Crystal & Space group & Theory & Remark & Quasi-particle gap from single-shot GW [eV] \\
\hline
GaO$_{6}$Sm$_{3}$ & Cmc2$_{1}$ & G₀W₀@r2SCAN & 4f levels left out & 5.83 \\